crystal	space group	case	theory	remark	result
Rb2Y2TiSe6	C2/m	-	HSE06	-	calculated minimum direct band gap 1.90 eV; bandgap calculated with spin–orbit coupling (SOC) 1.56 eV; calculated spin-orbit-corrected direct band-gap energy 1.76 eV
Rh2SnAs	P21/c	-	r2SCAN+rVV10	-	G 73 GPa; Young's modulus (Y) 190 GPa
monoclinic ScAl3N4(010)/cubic Ag(111) interface	-	-	r2SCAN+rVV10	this method missed its lab check	high-frequency relative permittivity ε∞ of the film normal to the interface 4.81
C49 TiSi2	Cmcm	Si 2p3/2 core level	HSE06	-	BE relative to EF 99.52 eV
tetragonal SrHfO3	I4/mcm	+0.75% uniaxial strain along [110]	HSE06	-	atomic volume 14 Å³/atom
CaBiSbO4	Cm	-	mBEEF	-	formation enthalpy -1.9 eV per atom
α-cadmium diphosphide	-	Se-for-P substitution, site at 0.01 0.73 0.15, multiplicity 4, Wyckoff letter a	r2SCAN with HSE06 band edges	further charges may be stable	0–0 transition energy for hole capture starting from charge state -1 1.44 eV; structural relaxation energy after a defect of charge -1 captures a hole 0.39 eV; avg. phonon energy (h⁺ capture at q = -1) 19 meV; lower bound on the HR factor for hole capture at charge -1 20.9; classical energy barrier for hole capture by multiphonon emission at charge -1 0.70 eV; photoluminescence peak energy for radiative recombination of a valence-band hole with the defect in charge state -1 1.05 eV
EuCu4As2	R-3m	-	r²SCAN	-	site-projected magnetic moment of Eu 6.74 Bohr magnetons; site-projected magnetic moment of As -0.03 Bohr magnetons